{"formula": "RhPt3", "sg": "Pm-3m, No. 221", "xc": "DFT-HSE06", "unit cell volume (4 atoms) [Å³]": 58.80}